{"compound": "barium cadmium antimonide (Ba2CdSb2)", "space_group": "Cmc21, orthorhombic", "method": "PBEsol", "conventional cell volume (Z = 4) [Å³]": 734.5}
{"compound": "intermetallic Rh2Co3Cu3Al8", "space_group": "Pmm2, orthorhombic", "method": "PET-OMat-S (machine-learned potential)", "conventional cell volume [Å³]": 203.5, "number of atoms in the cell": 16}
{"compound": "intermetallic NdPtSn", "space_group": "P-62m, hexagonal", "method": "PBE", "cell volume V [Å³]": 209.3, "number of formula units Z": 3}
{"compound": "Tl2FeFCl3", "space_group": "Immm", "method": "vdW-DF2", "remark": "not the ground state", "unit cell volume (Z = 2) [Å³]": 363.4, "volume per atom [Å³]": 25.96}
{"compound": "Cu2HgGeTeSe3", "space_group": "Cm, monoclinic", "method": "r2SCAN+rVV10", "unit cell volume (Z = 2) [Å³]": 386.2}
{"compound": "intermetallic MnCo4MgAl2", "space_group": "Pmmm, orthorhombic", "method": "r2SCAN", "remark": "doubtful", "conventional cell volume (8 atoms) [Å³]": 96.40, "volume per atom [Å³]": 12.05}
{"compound": "magnesium zinc sulfide (MgZnS2)", "space_group": "R3m, rhombohedral", "method": "PET-OMat-S (machine-learned potential)", "conventional cell volume (hexagonal axes) [Å³]": 259.7, "number of formula units Z": 3}
{"compound": "dysprosium platinum oxide (Dy6Pt2O)", "space_group": "P21/c, monoclinic", "method": "r2SCAN", "unit cell volume (18 atoms) [Å³]": 423.7}
{"compound": "intermetallic Pd7Zn", "space_group": "Fm-3m, cubic", "method": "HSE06", "cell volume [Å³]": 471.9, "number of formula units Z": 4}
{"compound": "MnPSe3", "space_group": "R-3, rhombohedral", "method": "HSEsol", "cell volume (hexagonal axes) [Å³]": 717.9, "number of formula units Z": 6}
{"compound": "indium aluminum antimonide (InAlSb2)", "space_group": "P3m1, trigonal", "method": "PBE", "unit cell volume [Å³]": 131.9, "number of formula units Z": 1}
{"compound": "InCrTeO6", "space_group": "P-31c, trigonal", "method": "r2SCAN+U", "volume of the conventional unit cell (Z = 2) [Å³]": 206.1, "volume per atom [Å³]": 11.45}
{"compound": "MgLu2Ta", "space_group": "Fm-3m", "method": "r2SCAN+rVV10", "cell volume V (Z = 4) [Å³]": 368.5, "volume per atom [Å³]": 23.03}
{"compound": "CrTiSbO6", "space_group": "P2/c, monoclinic", "method": "r2SCAN+U", "volume of the unit cell [Å³]": 186.5, "number of atoms in the cell": 18}
{"compound": "AuAlGeSe4", "space_group": "I-4, tetragonal", "method": "PBEsol", "cell volume [Å³]": 336.8, "number of formula units Z": 2}
{"compound": "intermetallic Ca2IrAuIn4", "space_group": "Pm, monoclinic", "method": "PET-OMat-S (machine-learned potential)", "unit cell volume (8 atoms) [Å³]": 189.8}
{"compound": "CuTiS2", "space_group": "P-3m1", "method": "RPBE", "volume of the unit cell [Å³]": 63.66, "number of atoms in the cell": 4}
{"compound": "Y3TlZnAsP3", "space_group": "R3m, rhombohedral", "method": "PBE", "volume of the conventional unit cell (hexagonal axes, 27 atoms) [Å³]": 830.7, "volume per atom [Å³]": 30.77}
{"compound": "cobalt manganese boride (CoMnB)", "space_group": "Fmmm, orthorhombic", "method": "HSE06", "remark": "doubtful", "volume of the conventional unit cell [Å³]": 235.3, "number of formula units Z": 8}
{"compound": "InSbSe", "space_group": "Pm, monoclinic", "method": "r2SCAN+rVV10", "unit cell volume (6 atoms) [Å³]": 191.1}
{"compound": "LuNi4Ga2Al", "space_group": "R-3m", "method": "r2SCAN", "unit cell volume (hexagonal axes) [Å³]": 329.1, "number of atoms in the cell": 24}
{"compound": "cesium sulfide (Cs2S2)", "space_group": "Pa-3, cubic", "method": "r2SCAN+rVV10", "conventional cell volume [Å³]": 689.0, "number of atoms in the cell": 16}
{"compound": "iron oxide (Fe2O3)", "space_group": "I212121, orthorhombic", "method": "r2SCAN+U", "conventional cell volume (80 atoms) [Å³]": 878.4}
{"compound": "intermetallic NiRhAl2", "space_group": "P4/mmm, tetragonal", "method": "HSE06", "unit-cell volume [Å³]": 50.22, "number of formula units Z": 1, "volume per atom [Å³]": 12.56}
{"compound": "tin cadmium sulfide (SnCdS2)", "space_group": "P-3m1, trigonal", "method": "AM05", "unit cell volume (4 atoms) [Å³]": 89.00}
{"compound": "Cd5ZnS3Se3", "space_group": "P3m1, trigonal", "method": "r2SCAN", "unit cell volume [Å³]": 313.6, "number of formula units Z": 1}
{"compound": "C14H8F12FeP2", "space_group": "C2/c, monoclinic", "method": "r2SCAN+rVV10", "volume of the unit cell [Å³]": 1609, "number of formula units Z": 4}
{"compound": "Ti2SnS3Se3", "space_group": "P3m1, trigonal", "method": "rev-vdW-DF2", "conventional cell volume (9 atoms) [Å³]": 195.3}
{"compound": "Hg7Zn24GeSe32", "space_group": "Cm, monoclinic", "method": "HSEsol", "unit cell volume (Z = 2) [Å³]": 3041}
{"compound": "wurtsalt ZnZrN2", "method": "r2SCAN+D4", "unit cell volume [Å³]": 48.72, "number of atoms in the cell": 4}
{"compound": "intermetallic Ir2Zn3Ga", "space_group": "C2/c, monoclinic", "method": "r2SCAN", "unit cell volume [Å³]": 391.4, "number of formula units Z": 4, "volume per atom [Å³]": 16.31}
{"compound": "SrNbNO2", "space_group": "Ima2, orthorhombic", "method": "revPBE0", "unit cell volume [Å³]": 271.4, "number of formula units Z": 4}